DFT results

Bi₃Al₃Cd₃SeS₂ (Cm) | HSE | conventional cell volume (Z = 2) 701.1 Å³ | volume per atom 29.21 Å³